Computed values

Crystal & Space group & Case & Method & Result & lab value \\
\hline
CsPbBiF6 & Ima2 & - & r2SCAN meta-GGA & density 5.07 g/cm³; energy above competing phases 91 meV/atom; cohesive energy 3.83 eV/atom & - \\
ZrSc3Ru4 & Im-3m & - & DFT (PBEsol) & density 8.142 g/cm³; mean distance to the nearest neighbour 2.754 Å; lattice constant a 6.359 Å; mean distance from Zr to its 8 nearest neighbours 2.754 Å; mean distance from Sc to its 8 nearest neighbours 2.754 Å & - \\
ZrTiSi & P-62m & - & DFT (PBE) & density 5.24 g/cm³; energy above competing phases -42 meV/atom; cohesive energy 6.15 eV/atom; states at Fermi level 0.59 per eV per atom & - \\
GaBIn2P4 & P-4m2 & 2/2 superlattice & DFT (PBE) & density 4.332 g/cm³; mean distance to the nearest neighbour 2.327 Å; lattice constant a 3.818 Å; lattice constant c 22.83 Å; mean distance from Ga to its 4 nearest neighbours 2.359 Å; mean distance from B to its 4 nearest neighbours 2.166 Å & - \\
Rb2MgNiCl6 & P4/mmm & - & r²SCAN+rVV10 & density 3.31 g/cm³; energy above competing phases 26 meV/atom; cohesive energy 3.57 eV/atom & - \\
CaAuAs & P63/mmc & - & r2SCAN meta-GGA & density 7.72 g/cm³; energy above competing phases -122 meV/atom; cohesive energy 3.78 eV/atom; states at Fermi level 0.03 per eV per atom & - \\
GdSbTe & P4/nmm & - & r2SCAN meta-GGA & density 7.82 g/cm³; energy above competing phases -64 meV/atom; cohesive energy 4.23 eV/atom; states at Fermi level 0.17 per eV per atom & - \\
MnInO3 & Cc & - & r2SCAN meta-GGA & density 6.41 g/cm³; cohesive energy 4.74 eV/atom; states at Fermi level 0.05 per eV per atom & - \\
TlCuS & Pnma & - & r²SCAN+rVV10 & density 7.95 g/cm³; energy above competing phases -17 meV/atom; cohesive energy 3.54 eV/atom & - \\
GePBr7 & R3 & - & r²SCAN+rVV10 & density 3.55 g/cm³; energy above competing phases 148 meV/atom; cohesive energy 2.40 eV/atom & - \\
SrNi2B2C & I4/mmm & - & r2SCAN meta-GGA & density 5.72 g/cm³; cohesive energy 5.46 eV/atom; states at Fermi level 0.315 per eV per atom & - \\
KSrTiRuO6 & F-43m & - & r²SCAN+rVV10 & density 5.25 g/cm³; cohesive energy 5.65 eV/atom & - \\
Hf2ZrN & P63/mmc & - & r2SCAN meta-GGA & density 10.98 g/cm³; energy above competing phases 79 meV/atom; states at Fermi level 0.84 per eV per atom & - \\
KCuSe & P63/mmc & - & r2SCAN meta-GGA & density 4.18 g/cm³; cohesive energy 3.23 eV/atom & - \\
rock-salt BaS & Fm-3m & -0.5% biaxial strain in the (001) plane & r2SCAN meta-GGA & density 4.283 g/cm³; mean distance to the nearest neighbour 3.195 Å; shortest distance from Ba to its first shell of neighbours 3.195 Å; longest distance from Ba to its first shell of neighbours 3.217 Å; strain normal to the (001) plane 0.180 % & unstrained BaS (cubic, Fm-3m): density = 4.25 g/cm³ (298 K) \\
K2Ag2SiTe4 & Ibam & - & r²SCAN+rVV10 & density 4.89 g/cm³; energy above competing phases 12 meV/atom; cohesive energy 3.10 eV/atom & - \\
YSeCl & Pmmn & - & r²SCAN+D4 & density 3.89 g/cm³; energy above competing phases -1 meV/atom & - \\
BiTeI & P3m1 & - & vdW-DF3-opt2 & density 6.78 g/cm³; energy above competing phases -32 meV/atom & density = 6.91 g/cm³ \\
BaAcAl6 & P4/nmm & - & r2SCAN meta-GGA & density 4.41 g/cm³; energy above competing phases 36 meV/atom; cohesive energy 3.70 eV/atom; states at Fermi level 0.31 per eV per atom & - \\
Rb3NaBr4 & Pm-3m & - & DFT (PBEsol) & density 3.322 g/cm³; mean distance to the nearest neighbour 3.345 Å; lattice constant a 6.690 Å; mean distance from Na to its 6 nearest neighbours 3.345 Å; mean distance from Rb to its 6 nearest neighbours 3.345 Å & - \\
L12 ScAl3 & Pm-3m & - & DFT (PBE) & density 3.02 g/cm³; energy above competing phases -91 meV/atom; cohesive energy 4.06 eV/atom; states at Fermi level 0.33 per eV per atom & density = 3.032 g/cm³ (X-ray density) \\
CoFe2Se4 & Pban & - & r2SCAN meta-GGA & density 4.81 g/cm³; cohesive energy 3.80 eV/atom & - \\
RuPSe & P21/c & - & r2SCAN meta-GGA & density 7.12 g/cm³; cohesive energy 4.61 eV/atom & density = 7.14 g/cm³ (arsenopyrite type, 298 K, X-ray density) \\
NdZnSbO & P4/nmm & - & r2SCAN meta-GGA & density 6.94 g/cm³; energy above competing phases -47 meV/atom & - \\